First-principles data

compound  symmetry  method  remark  result
orthorhombic InPt6Pd2  Imm2  HSE06  -  cell volume V 278.0 Å³; number of formula units Z 2
triclinic Bi2Hg2PtPd  P-1  r2SCAN+rVV10  -  volume of the conventional unit cell (60 atoms) 1367 Å³
cubic SiTe2 (silicon ditelluride)  Pa-3  r2SCAN  -  unit cell volume (12 atoms) 313.8 Å³
trigonal ScGeBi3Te7  P3m1  r2SCAN+rVV10  -  cell volume V (Z = 1) 391.4 Å³; volume per atom 32.62 Å³
rhombohedral RhFe3YAs12  R-3  r2SCAN  -  unit cell volume (hexagonal axes) 866.5 Å³; number of formula units Z 3
Y2IrNi  P21/m  r2SCAN+rVV10  -  unit cell volume 164.6 Å³; number of formula units Z 2
cubic HfO2  Fm-3m  AM05  -  unit cell volume (12 atoms) 126.5 Å³
monoclinic Ni3PtGeSi3  Pm  PET-OMat-S (machine-learned potential)  -  volume of the conventional unit cell (Z = 1) 106.7 Å³
Mo2Pt2Se7Te  P3m1  LDA  -  unit cell volume 246.9 Å³; number of atoms in the cell 12; volume per atom 20.57 Å³
tetragonal PbZnAg2Te4  I-42m  r2SCAN  -  unit cell volume 528.2 Å³; number of formula units Z 2
cubic Cu3LiO2  Pn-3m  r2SCAN  -  cell volume 126.1 Å³; number of formula units Z 2; volume per atom 10.51 Å³
monoclinic Cu3CdTi8  C2/m  r2SCAN  -  unit cell volume 384.3 Å³; number of atoms in the cell 24
trigonal Ti2HfCN2  P3m1  PBEsol  -  unit cell volume 61.59 Å³; number of atoms in the cell 6; volume per atom 10.26 Å³
orthorhombic HfSiO4 (hafnium orthosilicate)  Pmmm  MACE-MPA-0 (machine-learned potential)  -  cell volume 126.2 Å³; number of formula units Z 2; volume per atom 10.51 Å³
In2SiO  R-3m  LDA  -  conventional cell volume (hexagonal axes, 24 atoms) 444.5 Å³; volume per atom 18.52 Å³
cubic ordered Ta0.25Nb0.75  Fm-3m  PET-OMat-S (machine-learned potential)  -  unit cell volume (16 atoms) 292.6 Å³
WC-type vanadium mononitride  -  LDA  -  unit-cell volume (2 atoms) 16.30 Å³
hexagonal GaSc3O  P6_3/mmc  r2SCAN  -  volume of the conventional unit cell (10 atoms) 165.7 Å³; volume per atom 16.57 Å³
cubic Zn2Lu  Fd-3m  r2SCAN  -  unit-cell volume (Z = 8) 427.0 Å³
monoclinic LiSbS  P2_1/m  rev-vdW-DF2  -  unit cell volume 138.9 Å³; number of formula units Z 2
tetragonal Ga2AuLa3  P4/mmm  PET-OMat-S (machine-learned potential)  -  volume of the conventional unit cell 161.6 Å³; number of formula units Z 1
trigonal AlNiAgF6  P321  PBE+U  -  cell volume (27 atoms) 338.6 Å³
WReSe2Te2  P-6m2  rev-vdW-DF2  -  unit cell volume (Z = 1) 139.3 Å³
orthorhombic CrNaP2S6  Fdd2  r2SCAN  -  cell volume 1894 Å³; number of atoms in the cell 80
tetragonal germanium(IV) sulfide  I-42d  SevenNet-0 (machine-learned potential)  doubtful: it relaxed to a cell whose proportions differ from the given one's by over 8%  unit cell volume 300.9 Å³; number of atoms in the cell 12
Ti8Ir  I4/mmm  PET-OMat-S (machine-learned potential)  -  volume of the unit cell 297.6 Å³; number of atoms in the cell 18
monoclinic K2H2S  C2/c  PBEsol+SOC  -  unit cell volume 397.6 Å³; number of formula units Z 4
trigonal ReMoS3Se  P3m1  PBE+D3(BJ)  -  unit cell volume (Z = 1) 107.3 Å³
2H-silicon carbide  -  PBEsol  -  volume of the unit cell (4 atoms) 41.36 Å³; volume per atom 10.34 Å³
K3TlIn2Cl6  C2/m  r2SCAN+rVV10  -  conventional cell volume (Z = 2) 747.6 Å³
rhombohedral ZnCdSiGeO6  R3  PBEsol  -  volume of the conventional unit cell (hexagonal axes) 323.4 Å³; number of formula units Z 3; volume per atom 10.78 Å³
monoclinic ordered Al0.25In0.25Ga0.5P0.75As0.25  Pm  PBEsol  -  cell volume V 176.6 Å³; number of atoms in the cell 8; volume per atom 22.08 Å³